Computed values

Ca₂YScTe₄ (P2/m) by r2SCAN+rVV10 → wavelength of the reflectance dip 640 nm, dip reflectivity R_dip 12 %
Y₆AuZn₅ (Cmmm) by r2SCAN meta-GGA → wavelength of the reflectance dip 400 nm, dip reflectivity R_dip 45 %
LaNiRhP₂ (P4/nmm) by r2SCAN meta-GGA → wavelength of the reflectance dip 720 nm, dip reflectivity R_dip 47 %
Ir₂FeAl (P4/mmm) by r2SCAN meta-GGA → wavelength of the reflectance dip 470 nm, dip reflectivity R_dip 52 %
Ba2Mg3AgGe4 (P-4m2) by r2SCAN meta-GGA → wavelength of the reflectance dip 640 nm, dip reflectivity R_dip 29 %
Y₂Ir₃Ge (P6₃/mmc) by r2SCAN meta-GGA → wavelength of the reflectance dip 610 nm, dip reflectivity R_dip 47 %
Cu₃CdFe₄O₁₂ (Im3̄) by r2SCAN+U → wavelength of the reflectance dip 530 nm, dip reflectivity R_dip 25 %
La₂PdPt₃Zn₄ (P4̄m2) by r2SCAN meta-GGA → wavelength of the reflectance dip 400 nm, dip reflectivity R_dip 44 %
NbNi₄Zn₅ (P4/mmm) by r2SCAN meta-GGA → wavelength of the reflectance dip 490 nm, dip reflectivity R_dip 43 %
La₆Au₅Zn (Immm) by r2SCAN meta-GGA → wavelength of the reflectance dip 740 nm, dip reflectivity R_dip 57 %
ordered MgIn₀.₅Ga₀.₅ (Fm3̄m) by r2SCAN meta-GGA → wavelength of the reflectance dip 570 nm, dip reflectivity R_dip 39 %
HfPdAu₄ (C2/m) by r2SCAN meta-GGA → wavelength of the reflectance dip 480 nm, dip reflectivity R_dip 47 %
Ho₅Rh₃ (P6₃/mcm) by r2SCAN meta-GGA → wavelength of the reflectance dip 460 nm, dip reflectivity R_dip 50 %
YMgPt₂Ga₂ (P3̄m1) by r2SCAN meta-GGA → wavelength of the reflectance dip 470 nm, dip reflectivity R_dip 35 %
CaMg₄ (Immm) by r2SCAN meta-GGA → wavelength of the reflectance dip 710 nm, dip reflectivity R_dip 77 %
ScCoPdGa (F4̄3m) by r2SCAN meta-GGA → wavelength of the reflectance dip 600 nm, dip reflectivity R_dip 47 %